LDA+U run on α-quartz GeO₂ [P3₂21] finished: calculated minimum direct energy gap = 3.240 eV [measured: band gap = 6.6 eV (hexagonal, quartz type)]